DFT results

cubic LaMg(110) deposited on InSe(0001) [P6_3/mmc] by r2SCAN+rVV10 → shortest interatomic distance across the interface 2.52 Å, interfacial dipole -1.82 eV
YbTe3O8 (space group P-1) by DFT-r2SCAN → net spin moment 0.00 μB/atom